First-principles data

Task: estimate the SG4 result for BaPb2 in P-3m1.
Answer: volume of the conventional unit cell (Z = 1) 108.6 Å³

Q: What does r²SCAN+rVV10 give for Tl2ZrI5Cl in I4mm?
A: The volume of the conventional unit cell (18 atoms) is 688.5 Å³.